Simulation summary

- Nd$_{2}$O$_{5}$Ti (space group Pnma): r2SCAN hole Frohlich coupling 4.40, hole polaron binding 320 meV, mean longitudinal polar phonon 69 meV
- BiNb$_{3}$O$_{24}$P$_{6}$ (space group R3): r2SCAN hole Frohlich coupling 11.4, mean longitudinal polar phonon 85 meV
- La$_{3}$N$_{11}$Si$_{6}$ (space group P4bm): r2SCAN hole Frohlich coupling 2.34, hole polaron binding 163 meV, hole polaron mass 2.5 m_e, mean longitudinal polar phonon 67 meV
- CsPrTe$_{3}$Zn (space group Cmcm): r²SCAN+rVV10 and r²SCAN hole Frohlich coupling 1.78, hole polaron binding 30 meV, hole polaron mass 0.68 m_e, mean longitudinal polar phonon 17 meV
- NbSbO4 (space group Pna21): r2SCAN hole Frohlich coupling 4.87, hole polaron binding 352 meV, mean longitudinal polar phonon 66 meV
- chalcopyrite As$_{2}$BeSi: r2SCAN hole Frohlich coupling 0.105, hole polaron binding 5.6 meV, hole polaron mass 0.38 m_e, mean longitudinal polar phonon 53 meV
- Ge$_{2}$O$_{6}$Zr (space group P$\bar{3}$1m): r2SCAN hole Frohlich coupling 4.23, hole polaron binding 376 meV, mean longitudinal polar phonon 84 meV
- BO$_{6}$Sc$_{3}$ (space group Cmc2$_{1}$): r2SCAN hole Frohlich coupling 3.64, hole polaron binding 320 meV, mean longitudinal polar phonon 84 meV
- gamma-selenium dioxide: r²SCAN+rVV10 and r²SCAN hole Frohlich coupling 4.20, hole polaron binding 271 meV, mean longitudinal polar phonon 61 meV
- Ho$_{2}$O$_{11}$Te$_{4}$ (space group C2/c): r2SCAN hole Frohlich coupling 4.25, hole polaron binding 233 meV, mean longitudinal polar phonon 51 meV
- palladium tetrafluoride (space group Fdd2): r2SCAN hole Frohlich coupling 1.78, mean longitudinal polar phonon 67 meV
- lanthanum magnesium hexaaluminate (space group P6$_{3}$mc): r2SCAN hole Frohlich coupling 4.98, hole polaron binding 406 meV, mean longitudinal polar phonon 77 meV
- BiNbO$_{6}$Sr (space group P$\bar{3}$1c): r2SCAN hole Frohlich coupling 6.10, mean longitudinal polar phonon 57 meV